Simulation summary

GeSi8C (R3m) by r²SCAN -> lowest Γ-point phonon frequency excluding acoustic modes (imaginary reported as negative) 75.45 cm⁻¹
monoclinic V₂NpLi₃S₆ (C2/m) by r²SCAN -> principal EFG component V_zz at the V site -4.41 ×10²¹ V/m², quadrupole asymmetry parameter for vanadium 0.56, magnitude of the V quadrupole coupling constant 5.54 MHz, V NQR frequency ν_NQR (highest line) 1.15 MHz
MnCu7 (Fm-3m), at 600 K by r²SCAN -> cutoff frequency for 50% of the phonon heat transport 99 cm⁻¹, cutoff frequency for 90% of the phonon heat transport 178 cm⁻¹
amorphous Ge45Sb17Se28Te10 by r2SCAN+rVV10 (remark: a learned potential made the glass) -> harmonic specific heat at 500 K 0.278 J g⁻¹ K⁻¹, harmonic specific heat at 600 K 0.279 J g⁻¹ K⁻¹
monoclinic GaCoCe (C2/m) by r²SCAN -> 5d orbital population per Ce atom (occupied states) 2.6, DOS-weighted average of E − E_F over occupied Ce 5d states -2.90 eV, 4f orbital population per Ce atom (occupied states) 1.1, DOS-weighted average of E − E_F over occupied Ce 4f states -1.64 eV, 3d orbital population per Co atom (occupied states) 7.8, DOS-weighted average of E − E_F over occupied Co 3d states -2.58 eV
cubic Bi₄Au₃Y₃ (I-43d) by r2SCAN+rVV10 -> phonon cutoff frequency 154 cm⁻¹, DOS-weighted average phonon frequency ω_av 96 cm⁻¹, Debye characteristic temperature from the first moment of the phonon spectrum 183 K, largest gap in the phonon spectrum 8 cm⁻¹, ZPE 17.8 meV atom⁻¹, specific isochoric heat capacity c_v at T = 298 K 0.144 J g⁻¹ K⁻¹
monoclinic ordered BeTe₀.₆Se₀.₄ (C2), temperature: 300 by Boltzmann equation in r2SCAN -> directionally averaged lattice contribution to the thermal conductivity at 300 K (DFT, r2SCAN) 35.4 W m⁻¹ K⁻¹, 300 K lattice thermal conductivity (LTC) in the lowest-κ direction from r2SCAN Boltzmann transport calculations 33.80 W m⁻¹ K⁻¹, anisotropy factor κ_lat(max)/κ_lat(min) at T = 300 K from the BTE with the r2SCAN meta-GGA 1.12, ⟨Γ/ω⟩ (phonon BTE, r2SCAN, 300 K) 0.29 %, fractional contribution of intermode tunnelling to κ_ph at T = 300 K from the phonon Boltzmann equation in r2SCAN 0.29 %
rhombohedral Pt₄Pr₃ (R-3) by r²SCAN -> volume per atom 22.8 Å³/atom